Calculated properties

PtCu in Pm-3m
functional: OFR2
conventional cell volume (2 atoms): 26.48 Å³
volume per atom: 13.24 Å³

orthorhombic TaWO₄ in Cmmm, #65
functional: GGA-PBE
unit cell volume: 138.9 Å³
number of atoms in the cell: 12

Rb2Ca3Si4Te4O24 in R-3
functional: r2SCAN+rVV10
unit cell volume (hexagonal axes, 111 atoms): 1379 Å³

Na2Pd(SeO3)2 in C2/m
functional: r²SCAN
unit cell volume: 348.0 Å³
number of atoms in the cell: 22

cubic V₃Re in Fm3̄m, #225
functional: r²SCAN
unit-cell volume: 215.2 Å³
number of atoms in the cell: 16

hexagonal MgSc₂SiO₆ in P6̄m2, #187
functional: GGA-PBEsol
unit-cell volume: 106.4 Å³
number of formula units Z: 1

trigonal HgZnSSe in P3m1, #156
functional: optPBE-vdW
unit cell volume: 102.0 Å³
number of atoms in the cell: 4
volume per atom: 25.49 Å³

tetragonal GeSe₂ in I4̄2d, #122
functional: HSE06
conventional cell volume (12 atoms): 344.0 Å³

Ti2WAl5 in Pmm2
functional: GGA-PBEsol
volume of the conventional unit cell (Z = 1): 123.1 Å³

L12 YPt₃
functional: GGA-PBE
unit cell volume (Z = 1): 69.94 Å³

Cu4Ag4Al in Cm
functional: r²SCAN
cell volume V: 260.1 Å³
number of atoms in the cell: 18

MoRh2Zn in Pmmm
functional: GGA-PBEsol
conventional cell volume: 55.35 Å³
number of atoms in the cell: 4